With DFT-r2SCAN, we obtain for Fe$_{4}$RhPt [F$\bar{4}$3m, cubic] an electrons per atom (filled shells, Fe 3d) of 6.7, a band centre from the Fermi level (filled shells, Fe 3d) of -2.65 eV, an electrons per atom (filled shells, Rh 4d) of 8.4, a band centre from the Fermi level (filled shells, Rh 4d) of -2.29 eV, an electrons per atom (filled shells, Pt 5d) of 9.0 and a band centre from the Fermi level (filled shells, Pt 5d) of -3.42 eV.